{"compound": "YPd3Ag2Hg", "space_group": "#65", "method": "r2SCAN meta-GGA", "total magnetic moment per formula unit [μB]": 0.00}
{"compound": "MoWIr2Co4", "space_group": "Amm2", "method": "r2SCAN meta-GGA", "remark": "another spin order may be lower", "total magnetic moment per formula unit [μB]": 3.72}
{"compound": "GeSi2As", "space_group": "#164", "method": "r²SCAN+D4", "total magnetic moment per formula unit [μB]": 0.00}
{"compound": "ThCu5Sb3", "space_group": "#194", "method": "r²SCAN+rVV10", "total magnetic moment per formula unit [μB]": 0.00}
{"compound": "Hf3TcNi2Sb3", "space_group": "P3m1", "method": "r2SCAN meta-GGA", "total magnetic moment per formula unit [μB]": 0.00}
{"compound": "Cr2Ru5Ir", "space_group": "#38", "method": "r2SCAN meta-GGA", "total magnetic moment per formula unit [μB]": 1.70}
{"compound": "Cu2IrO5", "space_group": "C2/c", "method": "r2SCAN meta-GGA", "total magnetic moment per formula unit [μB]": 0.00}
{"compound": "CuGe2O5(OH)", "space_group": "#31", "method": "r²SCAN+rVV10", "remark": "the magnetic order is undecided", "total magnetic moment per formula unit [μB]": 2.0}
{"compound": "MnAl3N4", "space_group": "#156", "method": "r2SCAN meta-GGA", "remark": "the magnetic order is undecided", "total magnetic moment per formula unit [μB]": 0.00}
{"compound": "Co2NiAl", "space_group": "#123", "method": "DFT (PBEsol)", "remark": "other calculations of this phase find no net moment", "total magnetic moment per formula unit [μB]": 2.79}
{"compound": "Ag14As", "space_group": "#12", "method": "r2SCAN meta-GGA", "total magnetic moment per formula unit [μB]": 0.00}
{"compound": "NaIrF6", "space_group": "#148", "method": "r2SCAN meta-GGA", "remark": "the magnetic order is undecided", "total magnetic moment per formula unit [μB]": 0.00}